Simulation summary

Y5Os4Ge10 in P4/mbm by r2SCAN meta-GGA => 4p orbital population per Ge atom (occupied states) 2.8, centroid of the occupied Ge 4p PDOS (E<sub>F</sub> = 0) -3.27 eV
AgPb2PaS5 in Cmc21 by r²SCAN+rVV10 => 4d orbital population per Ag atom (occupied states) 9.8, occupied Ag 4d band center relative to the valence band maximum -3.32 eV, 6s orbital population per Pb atom (occupied states) 1.9, occupied Pb 6s band center relative to the valence band maximum -6.94 eV, 6p orbital population per Pb atom (occupied states) 1.5, 6d orbital population per Pa atom (occupied states) 2.8
Pd<sub>5</sub>SnSi in P4/mmm by r2SCAN meta-GGA => 3p orbital population per Si atom (occupied states) 2.8, centroid of the occupied Si 3p PDOS (E<sub>F</sub> = 0) -4.22 eV
C<sub>11</sub>H<sub>15</sub>N<sub>3</sub>O<sub>3</sub> in P-1 by r²SCAN+rVV10 => 2p orbital population per C atom (occupied states) 2.6, occupied C 2p band center relative to the valence band maximum -5.46 eV, 1s orbital population per H atom (occupied states) 0.6, occupied H 1s band center relative to the valence band maximum -5.67 eV, 2p orbital population per O atom (occupied states) 4.6, occupied O 2p band center relative to the valence band maximum -4.09 eV
ScZnAl2 in P4/mmm by r2SCAN meta-GGA => 3d orbital population per Sc atom (occupied states) 2.3, centroid of the occupied Sc 3d PDOS (E<sub>F</sub> = 0) -1.80 eV, 3d orbital population per Zn atom (occupied states) 9.9, centroid of the occupied Zn 3d PDOS (E<sub>F</sub> = 0) -7.45 eV, 3p orbital population per Al atom (occupied states) 2.5, centroid of the occupied Al 3p PDOS (E<sub>F</sub> = 0) -3.20 eV
PtAsS in Pca2<sub>1</sub> by r2SCAN meta-GGA => 5d orbital population per Pt atom (occupied states) 8.7, centroid of the occupied Pt 5d PDOS (E<sub>F</sub> = 0) -4.35 eV, 4s orbital population per As atom (occupied states) 1.7, centroid of the occupied As 4s PDOS (E<sub>F</sub> = 0) -11.82 eV, 4p orbital population per As atom (occupied states) 3.2, centroid of the occupied As 4p PDOS (E<sub>F</sub> = 0) -5.04 eV
EuRh<sub>2</sub>P<sub>2</sub> in I4/mmm by r2SCAN meta-GGA => 5d orbital population per Eu atom (occupied states) 2.0, 4f orbital population per Eu atom (occupied states) 6.7, centroid of the occupied Eu 4f PDOS (E<sub>F</sub> = 0) -0.52 eV, 4d orbital population per Rh atom (occupied states) 8.3, centroid of the occupied Rh 4d PDOS (E<sub>F</sub> = 0) -3.41 eV, 3p orbital population per P atom (occupied states) 3.4
RbTlZrTe3 in P21/m by r²SCAN+rVV10 => 4p orbital population per Rb atom (occupied states) 6.0, occupied Rb 4p band center relative to the valence band maximum -11.73 eV, 6s orbital population per Tl atom (occupied states) 1.9, occupied Tl 6s band center relative to the valence band maximum -5.06 eV, 6p orbital population per Tl atom (occupied states) 1.1, 4d orbital population per Zr atom (occupied states) 2.7
peretaite (CaSb<sub>4</sub>O<sub>4</sub>(SO<sub>4</sub>)<sub>2</sub>(OH)<sub>2</sub>·2H<sub>2</sub>O) by r²SCAN+rVV10 => 3p orbital population per S atom (occupied states) 1.2, occupied S 3p band center relative to the valence band maximum -6.13 eV, 2p orbital population per O atom (occupied states) 5.0, occupied O 2p band center relative to the valence band maximum -3.19 eV
Sr2Au2Al in C2/c by r2SCAN meta-GGA => 5d orbital population per Au atom (occupied states) 9.8, centroid of the occupied Au 5d PDOS (E<sub>F</sub> = 0) -4.94 eV, 3p orbital population per Al atom (occupied states) 2.9, centroid of the occupied Al 3p PDOS (E<sub>F</sub> = 0) -2.38 eV
BiCrO3 in Pnma by r²SCAN+U => 6s orbital population per Bi atom (occupied states) 1.8, occupied Bi 6s band center relative to the valence band maximum -8.87 eV, 6p orbital population per Bi atom (occupied states) 1.3, occupied Bi 6p band center relative to the valence band maximum -4.60 eV, 3d orbital population per Cr atom (occupied states) 4.1, occupied Cr 3d band center relative to the valence band maximum -2.58 eV
Ba<sub>2</sub>TaN<sub>3</sub> in C2/c by r2SCAN meta-GGA => 5p orbital population per Ba atom (occupied states) 6.0, occupied Ba 5p band center relative to the valence band maximum -11.92 eV, 5d orbital population per Ta atom (occupied states) 3.1, occupied Ta 5d band center relative to the valence band maximum -2.54 eV, 2p orbital population per N atom (occupied states) 4.4, occupied N 2p band center relative to the valence band maximum -1.51 eV